Computed values

According to LC-ωPBE, zinc-blende cadmium telluride [F-43m, no. 216] (biaxially strained by +1% in the (111) plane) has a calculated bandgap of 5.92 eV. In the lab, unstrained CdTe (cubic, F-43m) shows a band gap of 1.45 eV.
According to r2SCAN+U, MgFe11O18 (magnesium iron oxide) [P1, no. 1] has an EFG V_zz (Mg) of 1.09 ×10²¹ V/m², an EFG asymmetry parameter η at the Mg site of 0.65, a magnitude of the Mg quadrupole coupling constant of 5.22 MHz and a highest ν_NQR(Mg) of 1.47 MHz.
According to DFT-HSE06, CrMoAu10 [C2/m] has a mean atomic volume of 17.5 A^3/atom.
At the DFT-HSE06 level, RbKLi2O2 (rubidium potassium lithium oxide) [Pcca, no. 54] shows a calculated bandgap of 4.13 eV.
According to r2SCAN+rVV10 with HSE06 band edges, the orthorhombic Ca3VN3(100)/bixbyite Lu2O3(100) heterojunction has a VBO (Ca3VN3 relative to Lu2O3) of 3.04 eV and a CBO (Ca3VN3 relative to Lu2O3) of -0.765 eV.
At the PET-OMat-S (machine-learned potential) level, BiAsS3 [Pnma, no. 62] shows a bulk modulus of 18 GPa.
According to DFT-r2SCAN, SrBi2O6 [P63/mcm] has a √⟨u_c²⟩ of Sr at 298 K of 0.085 Å, a u_rms,⊥c(Sr, 298 K) of 0.098 Å, a √⟨u_c²⟩ of Bi at 298 K of 0.092 Å, a u_rms,⊥c(Bi, 298 K) of 0.075 Å, a √⟨u_c²⟩ of O at 298 K of 0.107 Å and a u_rms,⊥c(O, 298 K) of 0.104 Å.
At the r2SCAN shifted to the HSE06 gap level, CuZnAuF6 (copper zinc gold fluoride) [C2/c, no. 15] shows a direct optical absorption onset E_onset at 1 μm⁻¹ of 2.92 eV, a calculated E_onset − E_g of 0.01 eV, a direct optical absorption onset E_onset at 10 μm⁻¹ of 2.97 eV, an absorption coefficient at 589 nm from direct transitions of 0.00 per μm and an ideal solar cell efficiency for a 0.5 μm thick absorber with direct absorption only of 5.3 %.
At the DFT-r2SCAN level, the Dy-Mg-In compound DyMgIn [P-62m, no. 189] shows a hyperbolic spectral bandwidth Δ(ħω) of 0.00 eV and an average interband contribution to Im(ε) in the 800–2500 nm range of 35.
According to DFT-PBEsol, BaCa2SeO6 [R-3, no. 148] has a bulk modulus of 102 GPa.
According to DFT-r2SCAN, EuLu2S3 (europium lutetium sulfide) [P-3m1, no. 164] has a magnetization of 0.65 T and a Fermi-level spin polarization of 15 %.
At the DFT-r2SCAN level, In-doped Er3Si5(0001)/Si(111) interface (In on Si site) (sheet concentration of 1.3×10¹⁴ atoms/cm²) (remark: an idealized interface; this method failed its lab check) shows an n-type Schottky barrier Φ_Bn of 0.29 eV and a valence-band Schottky barrier of 0.49 eV.